We ran r²SCAN on Ni12DyB6 (#166) and found that its cell volume V (hexagonal axes, Z = 3) is 560.9 Å³.
When NbP2 (niobium diphosphide) (#12) is calculated with MACE-MPA-0 (machine-learned potential), the volume of the conventional unit cell is 190.4 Å³ and the number of formula units Z is 4.
We ran PET-OMAD-S (machine-learned potential) on Zn4MgS3Se2 (#160) and found that its unit cell volume (hexagonal axes) is 632.4 Å³ and its number of formula units Z is 3.
When Hf5B6 (#65) is calculated with r²SCAN, the cell volume (22 atoms) is 265.8 Å³.
When BiTl (#221) is calculated with r2SCAN+rVV10, the unit cell volume is 60.02 Å³ and the number of formula units Z is 1.
We ran GGA-PBEsol on CrC (chromium monocarbide) (#63) and found that its conventional cell volume (Z = 4) is 62.98 Å³ and its volume per atom is 7.872 Å³.
When MnN (P-62m) is calculated with LDA (remark: doubtful), the unit cell volume is 49.06 Å³ and the number of formula units Z is 3.
We ran GGA-PBEsol on GeSi2N4 (#160) and found that its unit cell volume (hexagonal axes, 42 atoms) is 370.5 Å³.
We ran r²SCAN on Ta9N8 (#187) and found that its cell volume V is 193.6 Å³ and its number of atoms in the cell is 17.
We ran MACE-MPA-0 (machine-learned potential) on TaVMn2Co4 (P4/mmm) and found that its unit-cell volume is 99.83 Å³ and its number of atoms in the cell is 8.
We ran MS-B86bl on Ga4As3Sb (R3m) and found that its unit cell volume (hexagonal axes, 24 atoms) is 593.0 Å³.
We ran GGA-PBE on B1 gadolinium monoarsenide and found that its volume of the conventional unit cell is 204.6 Å³ and its number of formula units Z is 4.
When AuSr2O2Br (#166) is calculated with MACE-MPA-0 (machine-learned potential), the cell volume V (hexagonal axes, 18 atoms) is 426.9 Å³ and the volume per atom is 23.72 Å³.
We ran r2SCAN+U on 1T-manganese(IV) oxide (#164) and found that its volume of the conventional unit cell (Z = 1) is 33.33 Å³ and its volume per atom is 11.11 Å³.
We ran r²SCAN on MnNbH7 (#15) and found that its unit cell volume is 329.0 Å³ and its number of formula units Z is 4.
When NbHf2Ge2 (#127) is calculated with r²SCAN, the unit cell volume is 179.7 Å³ and the number of formula units Z is 2.